Zr₃S₄Se₂ (space group #156)
functional: HISS+SOC
theoretical E_g (direct): 2.116 eV

GeSi₅C₆ (space group #115)
functional: HSE06
theoretical direct band gap: 2.22 eV
theoretical E_g (with SOC): 2.20 eV